{"formula": "Cd1 Hg2 Te5 Zn2", "sg": "Imm2", "xc": "r2SCAN", "cell volume [Å³]": 651.4, "number of formula units Z": 2, "volume per atom [Å³]": 32.57}
{"formula": "Mo5 Re3", "sg": "P-4m2", "xc": "r2SCAN", "cell volume [Å³]": 123.4, "number of atoms in the cell": 8}
{"formula": "Al10 Cr1 Ta1", "sg": "P312", "xc": "LDA", "cell volume [Å³]": 177.4, "number of formula units Z": 1, "volume per atom [Å³]": 14.78}
{"formula": "Cs3Na3P2", "sg": "R-3m", "xc": "PET-OMat-S (machine-learned potential)", "cell volume (hexagonal axes) [Å³]": 949.0, "number of atoms in the cell": 24, "volume per atom [Å³]": 39.54}
{"formula": "Be2 Se3 Te2 Zn3", "sg": "R3m", "xc": "r2SCAN", "cell volume (hexagonal axes) [Å³]": 682.5, "number of atoms in the cell": 30, "volume per atom [Å³]": 22.75}
{"formula": "N2 O3 Ti3", "sg": "Cmcm", "xc": "HSE06", "cell volume [Å³]": 366.4, "number of formula units Z": 4, "volume per atom [Å³]": 11.45}
{"formula": "Cs1 Ga1 O6 Re2", "sg": "P4/mmm", "xc": "MACE-MPA-0 (machine-learned potential)", "cell volume [Å³]": 138.1, "number of atoms in the cell": 10, "volume per atom [Å³]": 13.81}
{"formula": "Hf5CN4", "sg": "R-3m", "xc": "PET-MAD-S 1.6 (machine-learned potential)", "cell volume (hexagonal axes) [Å³]": 354.5, "number of atoms in the cell": 30, "volume per atom [Å³]": 11.82}